- KZnVF$_7$ in Cmcm, orthorhombic: PBE+U unit cell volume (40 atoms) 539.2 Å³
- WRuPtNi in Pmmm: DFT-PBEsol unit cell volume (4 atoms) 54.19 Å³
- Y$_2$GaTe in Cmcm, orthorhombic: DFT-r2SCAN unit cell volume (16 atoms) 424.4 Å³, volume per atom 26.52 Å³
- Cs$_2$NaAuO in P4/mmm, tetragonal: DFT (LDA) cell volume V 144.7 Å³, number of atoms in the cell 5, volume per atom 28.93 Å³